DFT results

Q: What does optB86b-vdW give for tetragonal MnFe₂Zn (No. 123)?
A: The density of electronic states g(E) within roughly 0.4 eV on either side of the Fermi level is 1.392 states/eV per atom, the spin polarisation of the electronic states near the Fermi level is -16.67 % and the highest spin moment of any atom is 2.218 μ_B.

Task: estimate the DFT (r2SCAN) result for Cu4Au2Zn (I4/mmm).
Answer: unscreened Drude plasma energy 5.89 eV, minimum principal-axis bare plasma energy ħω_p,min 5.52 eV, plasmonic FOM (−Re ε/Im ε) at 633 nm 1.3, opaque-surface solar absorptance α_sol 24 %, fraction of daylight transmitted by a 10-nm-thick film 35 % and hyperbolic bandwidth 0.00 eV